Calculated properties

r2SCAN meta-GGA predicts that Na3Ag3W2O6F6 (R-3) has a unit-cell volume (hexagonal axes, Z = 3) of 809.4 Å³. DFT (PBEsol) gives cadmium bismuth oxide (Cd4Bi2O) (I4/mmm, tetragonal) a unit-cell volume (Z = 2) of 323.6 Å³. r2SCAN meta-GGA gives tungsten titanium tantalum carbide (WTi2TaC4) (R3m, rhombohedral) a unit-cell volume (hexagonal axes, 24 atoms) of 250.5 Å³ and a volume per atom of 10.44 Å³. PET-OMAD-S+D3(BJ) (machine-learned potential) gives Bi2OS2 (Ibam, orthorhombic) a unit-cell volume of 408.0 Å³ and a number of atoms in the cell of 20.